Q: What does r2SCAN with HSE06 band edges give for a native Cl interstitial (Cl_{i}) in Sr2(CN2)Cl2 (space group C2/m, No. 12) (remark: further charges may be stable)?
A: The emission linewidth at 300 K for electron capture by the 0 charge state is 0.58 eV.